VW2Si6 (space group C222)
functional: DFT (r2SCAN)
imaginary dielectric function ε2 (interband only) at 0.5 eV: 25
imaginary dielectric function ε2 (interband only) at 0.75 eV: 10
imaginary dielectric function ε2 (interband only) at 1 eV: 4.9
imaginary dielectric function ε2 (interband only) at 1.25 eV: 3.8
imaginary dielectric function ε2 (interband only) at 1.5 eV: 11
imaginary dielectric function ε2 (interband only) at 2 eV: 27

LiVS2 (lithium vanadium disulfide) (space group P-3m1)
functional: DFT (r2SCAN)
imaginary dielectric function ε2 (interband only) at 0.5 eV: 24
imaginary dielectric function ε2 (interband only) at 0.75 eV: 11
imaginary dielectric function ε2 (interband only) at 1 eV: 6.3
imaginary dielectric function ε2 (interband only) at 1.25 eV: 4.0
imaginary dielectric function ε2 (interband only) at 1.5 eV: 3.1
imaginary dielectric function ε2 (interband only) at 2 eV: 2.6

Pd12InGa3 (space group P4/mmm)
functional: DFT (r2SCAN)
imaginary dielectric function ε2 (interband only) at 0.5 eV: 39
imaginary dielectric function ε2 (interband only) at 0.75 eV: 26
imaginary dielectric function ε2 (interband only) at 1 eV: 23
imaginary dielectric function ε2 (interband only) at 1.25 eV: 25
imaginary dielectric function ε2 (interband only) at 1.5 eV: 26
imaginary dielectric function ε2 (interband only) at 2 eV: 35

La2MgCu (space group P4/mmm)
functional: DFT (r2SCAN)
imaginary dielectric function ε2 (interband only) at 3 eV: 7.4
imaginary dielectric function ε2 (interband only) at 5 eV: 5.2